Computed values

r²SCAN run on Sr3IrO6 (space group P21/c) finished: mean atomic volume = 14.7 A^3/atom
r2SCAN+rVV10 run on NpI2Cl5 (space group P-1) finished: mean atomic volume = 33.6 A^3/atom